Crystal  Space group  Method  Remark  Net magnetic moment [μB per formula unit]
tetragonal CsRu<sub>2</sub>As<sub>2</sub>  I4/mmm, #139  r²SCAN  -  0.00
monoclinic TlCr<sub>5</sub>Se<sub>8</sub>  C2/m, #12  r2SCAN+D4  -  15.00
KRhPb3  Pm-3m  PBE  -  0.00
Mn2VAl  Fm-3m  r²SCAN  -  4.18
Heusler ScCo<sub>2</sub>Sn  -  r2SCAN+rVV10  other calculations of this phase find no net moment  1.15
PbF4  I4/mmm  HSE06  -  0.00
monoclinic NaCaNd<sub>3</sub>GeS<sub>4</sub>  Cm, #8  r²SCAN  4f moments left out  0.00
Sc3VC3  Cmcm  r²SCAN  -  0.00
cubic Li<sub>3</sub>Co<sub>2</sub>Fe<sub>3</sub>O<sub>8</sub>  Im-3m, #229  r2SCAN+U  -  0.00
rhombohedral Ni<sub>2</sub>Ag<sub>3</sub>  R-3m, #166  rVV10  doubtful  0.40
rhombohedral HfGeSe<sub>3</sub>  R3m, #160  r2SCAN+rVV10  -  0.00
cubic Co<sub>4</sub>Al<sub>3</sub>Fe  Im-3m, #229  LDA  -  4.92
orthorhombic Sr<sub>2</sub>ZnO<sub>3</sub>  Immm, #71  r²SCAN  -  0.00
trigonal LiLaSbH  P3m1, #156  r²SCAN  -  0.00
cubic CaAg<sub>6</sub>O<sub>8</sub>  Pm-3, #200  r²SCAN  -  0.00
rhombohedral K<sub>2</sub>CrSbF<sub>6</sub>  R-3m, #166  r2SCAN+U  -  0.5
Hg3AsS4Cl  P63mc  vdW-DF3-opt2  -  0.00
CrPt9Sb2  P4/mmm  r²SCAN  -  0.00
zinc-blende GeSi  -  r²SCAN  -  0.00
tetragonal Ga<sub>2</sub>SiTe  I-42d, #122  r2SCAN+rVV10  -  0.00
monoclinic CsFe<sub>2</sub>P<sub>6</sub>O<sub>18</sub>  C2/m, #12  r2SCAN+U  -  0.00
IrCo2Ga3  P4/mmm  HSE03  other calculations of this phase find no net moment  2.19
orthorhombic MnFe<sub>2</sub>Ni<sub>3</sub>  Pmma, #51  LDA  another spin order may be lower  10.41
cubic Na<sub>5</sub>Mg<sub>12</sub>Al<sub>12</sub>  I-43m, #217  PBEsol  -  0.00
orthorhombic NiGe<sub>2</sub>  Cmce, #64  r²SCAN  -  0.00
PbNdV2O5  P4/mmm  r2SCAN+rVV10  doubtful; another spin order may be lower  6.23
trigonal Li<sub>2</sub>ZrN<sub>2</sub>  P-3m1, #164  r²SCAN  -  0.00
L12 Ni3Fe  Pm-3m  RPBE  -  4.94
hexagonal ScHfSn  P6<sub>3</sub>/mmc, #194  PBEsol  -  0.00
monoclinic wolframite-type CuWO<sub>4</sub>  -  PBEsol  not the ground state  0.99
orthorhombic Fe<sub>3</sub>RuCo<sub>2</sub>Ni<sub>2</sub>  Fmm2, #42  PBEsol  another spin order may be lower  9.70
Ge2CoZnS4  P4/mmm  PBEsol  doubtful; another spin order may be lower  1.13